First-principles data

the Ti-Cu-Ga compound TiCu<sub>2</sub>Ga (P4/mmm) was studied in HSE06 (remark: doubtful: it relaxed to a cell whose proportions differ from the given one's by over 8%), where its DOS near E<sub>F</sub> (about ±0.2 eV) equals 0.690 states/eV per atom, its average v<sub>F</sub> equals 3.905 10⁵ m/s, its polycrystalline shear modulus in the Voigt-Reuss-Hill approximation equals 45.09 GPa, its Young's modulus (Voigt–Reuss–Hill average) equals 120.4 GPa, its elastic constant C<sub>11</sub> equals 157.3 GPa and its elastic constant C<sub>12</sub> equals 130.9 GPa.
Within r2SCAN+rVV10, calcium manganese iodide (Ca<sub>2</sub>MnI<sub>6</sub>) (P-31m) (remark: doubtful) is found to have a hole eff. mass (directional harmonic avg.) of 1.084 mₑ.
calcium tin telluride (CaSn<sub>4</sub>Te<sub>5</sub>) (Immm) was studied in r2SCAN and r2SCAN+rVV10, where its ion-clamped dielectric constant equals 30.3, its index of refraction (n) equals 5.51, its birefringence Δn equals 1.130, its below-gap reflectance equals 0.480, its electronic contribution to the polarizability equals 69.1 Å³ per formula unit and its largest ω<sub>LO</sub> among the polar modes equals 184 cm-1.
Within r2SCAN+rVV10 with HSE06 band edges, HfS<sub>2</sub> monolayer/NiAl(110) (remark: this method failed a lab check: a barrier's change between two contacts, against spectra) is found to have an electron barrier height of 0.283 eV and a hole barrier height of 1.77 eV.